First-principles data

At the r²SCAN level, CsNaCd2P2 in P-3m1 shows a unit cell volume of 161.8 Å³ and a number of atoms in the cell of 6.
According to HSE06+D3(BJ), TaMoS3Te in P3m1, no. 156 has a unit cell volume of 112.9 Å³ and a number of atoms in the cell of 6.
At the r2SCAN+rVV10 level, MoSbO5 in Cc, no. 9 shows a conventional cell volume of 1704 Å³ and a number of formula units Z of 20.
According to SevenNet-l3i5 (machine-learned potential), ilmenite NiTiO3 in R-3, no. 148 has a volume of the unit cell (hexagonal axes) of 311.6 Å³ and a number of formula units Z of 6.
At the PET-MAD-S 1.6 (machine-learned potential) level, In2Ga3P4Sb in R3m, no. 160 shows a unit cell volume (hexagonal axes) of 722.8 Å³ and a number of atoms in the cell of 30.
According to LDA, Rb3AgI2 in Immm has a cell volume (Z = 2) of 527.6 Å³.
According to PBEsol, Zn3SSeTe in Imm2, no. 44 has a unit-cell volume of 275.9 Å³ and a number of atoms in the cell of 12.
At the PBEsol level, Rb2TeSOF4 in Cm shows a unit cell volume (Z = 2) of 362.6 Å³ and a volume per atom of 20.14 Å³.
At the PET-OMAD-S (machine-learned potential) level, CsGaH2 in Cmcm shows a volume of the unit cell of 344.4 Å³, a number of atoms in the cell of 16 and a volume per atom of 21.53 Å³.
At the r²SCAN level, Al2Ge2O7 in C2/c shows a unit cell volume of 494.1 Å³ and a number of formula units Z of 4.
According to PBEsol, Li3Au intermetallic in Fm-3m, no. 225 (remark: doubtful) has a volume of the conventional unit cell of 239.6 Å³ and a number of formula units Z of 4.
At the PET-OMat-S (machine-learned potential) level, Cr5NiPt2N2 (chromium nickel platinum nitride) in I4/mmm, no. 139 shows a unit cell volume (Z = 2) of 231.7 Å³ and a volume per atom of 11.59 Å³.
At the SCAN+rVV10 level, WPd3In2 intermetallic in P4/mmm, no. 123 shows a unit cell volume (6 atoms) of 97.48 Å³.
At the r²SCAN level, Sr2IrO4 (strontium iridium oxide) in P-62m, no. 189 shows a unit cell volume (21 atoms) of 285.0 Å³.
At the PET-OMat-S (machine-learned potential) level, FeGa2 intermetallic in Fm-3m, no. 225 (remark: not the ground state) shows a unit cell volume (12 atoms) of 189.6 Å³.
At the r2SCAN+U level, V2Si3O11 in R3m, no. 160 shows a unit cell volume (hexagonal axes) of 886.1 Å³, a number of formula units Z of 3 and a volume per atom of 18.46 Å³.
At the r2SCAN+D3(BJ) level, Hf2TiSe3Te3 in P3m1 shows a cell volume of 241.9 Å³ and a number of atoms in the cell of 9.
According to r²SCAN, SrCa2Te3 (strontium calcium telluride) in P-3m1, no. 164 has a volume of the unit cell of 205.7 Å³ and a number of formula units Z of 1.
According to r2SCAN+U, PbMgV2O8 (lead magnesium vanadium oxide) in C2/m, no. 12 has a unit cell volume of 316.6 Å³, a number of atoms in the cell of 24 and a volume per atom of 13.19 Å³.
According to r²SCAN, LiScMg2 intermetallic in Fm-3m, no. 225 has a conventional cell volume (16 atoms) of 352.5 Å³.
According to HISS, TaNiCu4 in F-43m has a cell volume (24 atoms) of 296.8 Å³ and a volume per atom of 12.37 Å³.
At the r²SCAN level, Zr2O in P42/mnm shows a cell volume (Z = 2) of 96.18 Å³ and a volume per atom of 16.03 Å³.
At the r2SCAN+rVV10 level, BiSbTe3 in P2/m shows a unit cell volume (10 atoms) of 341.6 Å³.
At the PET-MAD-S 1.6 (machine-learned potential) level, Hf5Pt3 intermetallic in P-4m2, no. 115 shows a cell volume V of 148.1 Å³ and a number of formula units Z of 1.